compound & symmetry & case & method & remark & result \\
\hline
CaCu6As2 & P4/mmm & - & r²SCAN & - & mean Bader basin volume (Ca) 14.1 Å³; mean Bader basin volume (Cu) 12.5 Å³; mean Bader basin volume (As) 23.7 Å³ \\
Gd5Ru2O12 & C2/m & - & r²SCAN & - & gap slope with pressure 4.5 meV/GPa; calculated gap slope with log volume -0.73 eV; calculated least direct gap slope with log volume -0.74 eV; log moment slope with log volume 0.04; hydrostatic bulk modulus 161 GPa \\
LaBiO4 & C2/c & - & r²SCAN & - & calculated band gap 1.5 eV \\
ordered Mg0.8Zn0.2O & C2/m & F atom occupying an O lattice site (FO), 4i site at (0.4, 0, 0.1), under the growth conditions most favorable for the defect & r2SCAN with HSE06 band edges & further charges may be stable & formation energy with Fermi level at valence band top (charge +1) -2.36 eV; formation energy with Fermi level at valence band top (charge -1) 8.12 eV \\